Simulation summary

Within r2SCAN+rVV10, NaSm2US6 (R3) is found to have a net moment without 4f moments of 0.00 μB per formula unit.

Within r2SCAN+U, double perovskite Pr2CoTiO6 is found to have a net moment without 4f moments of 0.00 μB per formula unit.

Nd2Bi (I4/mmm, #139) was studied in r2SCAN+rVV10, where its net moment without 4f moments equals 0.77 μB per formula unit, its magnetisation without 4f moments equals 0.095 T and its spin polarisation at Fermi level percent without 4f moments equals -34.

Within DFT (r2SCAN), Er2CoSi2 (C2/m, #12) is found to have a net moment without 4f moments of 0.38 μB per formula unit, a magnetisation without 4f moments of 0.049 T and a spin polarisation at Fermi level percent without 4f moments of 41.